Bi2Ti4O11 in C2/c, N on O's site, site 8f at 0.18 0.26 0.72 by r2SCAN with HSE06 band edges → emission linewidth at 300 K for electron capture by the 0 charge state 0.59 eV
C18H12FeN5O3 in P2_1, #4 by r2SCAN+rVV10 → volume per atom 9.8 Å^3/atom
SnAgLu in P-62m, #189 by DFT-r2SCAN → formation energy per atom -0.53 eV/atom
HgCu2GeTe3S in Cm, #8 by r2SCAN+SOC (remark: The undoped crystal's own electrons and holes change the coefficient by 10 μV/K or more up to 10²⁰ per cm³ at 300 K, up to 10²⁰ at 600 K and up to 10²⁰ at 900 K, and the second set's often at heavier doping and lower temperature too. Those values, of which some even have their sign reversed, hang on the overlap, and on giving electrons and holes the same relaxation time. r2SCAN can close a real gap. HSE06 gives these bands a gap of 0.27 eV) → intrinsic thermopower at 300 K 7 μV K⁻¹, intrinsic thermopower at 600 K -8 μV K⁻¹, intrinsic thermopower at 900 K -22 μV K⁻¹
CuSbOS in P4/nmm, #129 by DFT-r2SCAN → average Bader volume of Cu 11.8 Å^3, average Bader volume of Sb 16.6 Å^3, average Bader volume of O 11.7 Å^3, average Bader volume of S 20.6 Å^3
RuMnCaO6 in P312, #149, at 600 K by r2SCAN+U → 3rd-order/2nd-order force ratio in percent for thermal displacements with classical statistics 23, percentage contribution of four-phonon processes to the scattering of heat-carrying phonons 7, coherences' conductivity κC as a percentage of total lattice thermal conductivity 17
Am7O12 in R-3, #148 by DFT-r2SCAN → formation energy per atom -3.21 eV/atom
CrAlNiO4 in P4_122, #91 by r2SCAN+U and HSE06 → static dielectric constant ε0 8.5
ordered Hf0.5Zr0.5Nb7 in Cmmm, #65 by DFT-r2SCAN → Nb–Nb nearest-neighbor distance 2.74 Å, shortest Hf–Nb bond length 2.93 Å, shortest Zr–Nb bond length 2.93 Å
C3H8ON2 in Fdd2 by r2SCAN+rVV10 and r2SCAN → average energy of the polar longitudinal-optic modes 53 meV
Zr2SiAsS2 in P-4m2, #115 by DFT-r2SCAN → Zr-site Vzz 2.56 ×10²¹ V/m², (Vxx − Vyy)/Vzz at the Zr site 0.37, magnitude of the Zr quadrupole coupling constant 10.9 MHz, position of the highest-frequency peak in the zirconium NQR spectrum 3.19 MHz, Si-site Vzz -6.51 ×10²¹ V/m², (Vxx − Vyy)/Vzz at the Si site 0.00
columbite-type calcium metaniobate by DFT-r2SCAN → harmonic mean of the directional hole effective masses 2.518 mₑ